formula & space group & theory & remark & result \\
\hline
Y7Pt2Se2 & Imm2, orthorhombic & MACE-MPA-0 (machine-learned potential) & - & conventional cell volume (22 atoms) 564.4 Å³; volume per atom 25.66 Å³ \\
Na2(NO3)(OH) & P1, triclinic & r2SCAN+rVV10 & - & conventional cell volume 99.20 Å³; number of formula units Z 1 \\
chalcopyrite zinc silicon phosphide & - & LAK & - & conventional cell volume (16 atoms) 311.2 Å³ \\
auricupride (Cu3Au) & - & r²SCAN & - & conventional cell volume 52.08 Å³; number of formula units Z 1 \\
wurtz-stannite AgCd2GaSe4 & Pmn21 & PBEsol & - & conventional cell volume (Z = 2) 420.5 Å³ \\
Ba2ZrTiO6 & Fm-3m, cubic & TPSS & - & conventional cell volume 553.3 Å³; number of formula units Z 4 \\
Al3As2Sb & I-4m2, tetragonal & r²SCAN & - & conventional cell volume (12 atoms) 299.6 Å³ \\
MgHfCoGa & F-43m & HSE06 & doubtful: a missing or small moment may come from starting with too little spin, or none & conventional cell volume (Z = 4) 250.9 Å³ \\
L10 CoNi & P4/mmm, tetragonal & r²SCAN & - & conventional cell volume (2 atoms) 21.26 Å³ \\
Cu2CaGeS2Te2 & Fmm2, orthorhombic & HISS & - & conventional cell volume 781.9 Å³; number of atoms in the cell 32; volume per atom 24.43 Å³ \\
In3NO3 & R-3m, rhombohedral & PET-OMat-S+D3(BJ) (machine-learned potential) & - & conventional cell volume (hexagonal axes, 42 atoms) 587.4 Å³ \\
TaTi2NbSi8 & Amm2, orthorhombic & PET-OMAD-S (machine-learned potential) & - & conventional cell volume 341.6 Å³; number of formula units Z 2 \\
YNiP2 & I-4m2 & HSE06 & - & conventional cell volume (8 atoms) 131.4 Å³ \\
FeBiO4 & I41md, tetragonal & SevenNet-0 (machine-learned potential) & - & conventional cell volume (Z = 4) 305.3 Å³; volume per atom 12.72 Å³ \\
Mn2VSbO6 & R-3, rhombohedral & r2SCAN+U & - & conventional cell volume (hexagonal axes) 708.6 Å³; number of atoms in the cell 60 \\
copper(III) fluoride & C2/m, monoclinic & LDA & - & conventional cell volume 181.7 Å³; number of atoms in the cell 16; volume per atom 11.35 Å³ \\
alpha-chromia & - & r2SCAN+U & - & conventional cell volume (hexagonal axes) 291.3 Å³; number of formula units Z 6 \\
NbMo3S4Se4 & P3m1, trigonal & GFN1-xTB (tight binding) & - & conventional cell volume 217.9 Å³; number of atoms in the cell 12 \\
Na2AgMnO3 & P42/mnm, tetragonal & PBE+U & - & conventional cell volume (Z = 4) 379.7 Å³ \\
RuNiAl2 & P4/mmm, tetragonal & r²SCAN & - & conventional cell volume (4 atoms) 50.36 Å³ \\
ordered MoSi0.5Ge0.5 & Amm2, orthorhombic & LAK & - & conventional cell volume 121.0 Å³; number of atoms in the cell 8; volume per atom 15.13 Å³ \\
KScSe2 & P-3m1 & r2SCAN+D3(BJ) & - & conventional cell volume (Z = 1) 103.3 Å³; volume per atom 25.83 Å³ \\
wurtzite BeO & P63mc & PBEsol & - & conventional cell volume 27.48 Å³; number of formula units Z 2 \\
V4FeNi5 & P4/mmm & r²SCAN & - & conventional cell volume 115.0 Å³; number of formula units Z 1 \\